DFT results

## La12MgAl3 (P4/mmm, #123)
r2SCAN meta-GGA results
ρλ product along the least favorable axis: 18.9 ×10⁻¹⁶ Ω m²

## La3Ir2Pd2Si4 (Immm)
r2SCAN meta-GGA results
ρλ product along the least favorable axis: 29.2 ×10⁻¹⁶ Ω m²

## La5Ir2Cu (I4/mcm)
r2SCAN meta-GGA results
ρλ product along the least favorable axis: 23.8 ×10⁻¹⁶ Ω m²
current spin polarization: 4 %

## Ni12GeSb3 (P4/mmm, #123)
r2SCAN meta-GGA results
ρλ product along the least favorable axis: 18.7 ×10⁻¹⁶ Ω m²

## Zr2V3Fe (R-3m, #166)
r2SCAN meta-GGA results
ρλ product along the least favorable axis: 14.9 ×10⁻¹⁶ Ω m²
current spin polarization: 20 %

## Ti4Ta2Mo (P-1, #2)
r2SCAN meta-GGA results
ρλ product along the least favorable axis: 12.8 ×10⁻¹⁶ Ω m²

## Cu3Au3Zn2 (Immm, #71)
r2SCAN meta-GGA results
ρλ product along the least favorable axis: 14.6 ×10⁻¹⁶ Ω m²

## La4Cu (I4/m, #87)
r2SCAN meta-GGA results
ρλ product along the least favorable axis: 19.6 ×10⁻¹⁶ Ω m²

## Y3CoZn (P-1)
r2SCAN meta-GGA results
ρλ product along the least favorable axis: 68.6 ×10⁻¹⁶ Ω m²

## La3NTeSe (P21/m)
r2SCAN+rVV10 results
ρλ product along the least favorable axis: 101 ×10⁻¹⁶ Ω m²

## LaY4Te5 (Immm, #71)
r2SCAN+rVV10 results
ρλ product along the least favorable axis: 17.3 ×10⁻¹⁶ Ω m²

## La6SiSb2Se3 (C2/m, #12)
r2SCAN+rVV10 results
ρλ product along the least favorable axis: 30.3 ×10⁻¹⁶ Ω m²

## MgHfAs2 (R-3m, #166)
r2SCAN meta-GGA results
ρλ product along the least favorable axis: 60.6 ×10⁻¹⁶ Ω m²

## Sr3Ag2 (R-3, #148)
r2SCAN meta-GGA results
ρλ product along the least favorable axis: 35.1 ×10⁻¹⁶ Ω m²

## Y6PdS4 (Cmcm, #63)
r2SCAN meta-GGA results
ρλ product along the least favorable axis: 53.6 ×10⁻¹⁶ Ω m²
current spin polarization: 2 %

## CoRh2Ir8 (C2/m, #12)
r2SCAN meta-GGA results
ρλ product along the least favorable axis: 11.7 ×10⁻¹⁶ Ω m²

## Y2Co3P4 (P-4m2, #115)
r2SCAN meta-GGA results
ρλ product along the least favorable axis: 22.1 ×10⁻¹⁶ Ω m²
current spin polarization: 10 %

## Mn2Pd3Pt3 (Pmmm)
r2SCAN meta-GGA results
ρλ product along the least favorable axis: 14.9 ×10⁻¹⁶ Ω m²

## YSc2Ru2 (P4/mbm)
r2SCAN meta-GGA results
ρλ product along the least favorable axis: 22.9 ×10⁻¹⁶ Ω m²

## Y3SiN (Cmcm, #63)
r2SCAN meta-GGA results
ρλ product along the least favorable axis: 140 ×10⁻¹⁶ Ω m²

## TiNi2Pt8 (C2/m)
r2SCAN meta-GGA results
ρλ product along the least favorable axis: 16.1 ×10⁻¹⁶ Ω m²
current spin polarization: -4 %

## PdPt3Cu2 (Fddd, #70)
r2SCAN meta-GGA results
ρλ product along the least favorable axis: 18.8 ×10⁻¹⁶ Ω m²

## AgZn6Ga5 (Pmmm, #47)
r2SCAN meta-GGA results
ρλ product along the least favorable axis: 14.6 ×10⁻¹⁶ Ω m²

## Pt3InO6 (Cmmm)
r2SCAN meta-GGA results
ρλ product along the least favorable axis: 101 ×10⁻¹⁶ Ω m²